DFT results

| Crystal | Symmetry | Functional | Remark | Result |
|---|---|---|---|---|
| BaSr3Si8 | P-3m1 | DFT (PBEsol) | - | unit-cell volume (12 atoms) 279.0 Å³ |
| CuPt2As | Fm-3m, No. 225 | PET-OMat-S (machine-learned potential) | - | unit-cell volume 241.7 Å³; number of formula units Z 4 |
| TaMoN2 | P-6m2 | DFT (PBEsol) | - | unit-cell volume 81.54 Å³; number of formula units Z 2 |
| WMo3SSe7 | Pm, No. 6 | r2SCAN+rVV10 | - | unit-cell volume 244.1 Å³; number of formula units Z 1 |
| La2Yb2Te5 | P-4m2 | r2SCAN+rVV10 | - | unit-cell volume (Z = 1) 302.1 Å³ |
| ordered Mg0.4Zn0.6S0.8Se0.2 | I-4m2, No. 119 | r2SCAN meta-GGA | - | unit-cell volume 427.8 Å³; number of atoms in the cell 20 |
| CoRuTa | P63/mmc, No. 194 | MACE-MPA-0 (machine-learned potential) | - | unit-cell volume 84.41 Å³; number of formula units Z 2 |
| Ga2Cu2MgSc | P-3m1, No. 164 | r2SCAN meta-GGA | - | unit-cell volume (Z = 1) 95.94 Å³ |
| WTaSe3Te | P3m1, No. 156 | r2SCAN+rVV10 | - | unit-cell volume (Z = 1) 136.0 Å³ |
| SnMgO3 | R3m, No. 160 | optB88-vdW | - | unit-cell volume (hexagonal axes, Z = 3) 208.4 Å³; volume per atom 13.89 Å³ |
| KSrN3H6 | P21/c, No. 14 | r2SCAN meta-GGA | - | unit-cell volume 527.6 Å³; number of atoms in the cell 44 |
| NiMnSe2 | P-4m2, No. 115 | r2SCAN+rVV10 | doubtful: it relaxed to a cell whose proportions differ from the given one's by over 8% | unit-cell volume (Z = 1) 83.10 Å³ |
| Sc2Ge2S5 | P-3m1 | DFT-LDA | - | unit-cell volume 174.3 Å³; number of atoms in the cell 9 |
| TlBa2TeO6 | Fm-3m | DFT (PBEsol) | - | unit-cell volume (Z = 4) 619.6 Å³ |
| VNiTe4 | P21/m, No. 11 | MACE-MPA-0 (machine-learned potential) | - | unit-cell volume (12 atoms) 310.0 Å³ |
| Pd2CaGeSi | I4mm, No. 107 | r2SCAN meta-GGA | - | unit-cell volume (10 atoms) 179.9 Å³; volume per atom 17.99 Å³ |